Calculations on Zn2MgO3 [No. 119] (uniaxial strain ∥ [001]: +3%) with DFT-PBEsol yield a bulk elastic modulus of 134 GPa.
Calculations on SnAg2Li2Te4 [No. 68] with DFT (r2SCAN) yield a volume of 30.6 Å3/atom.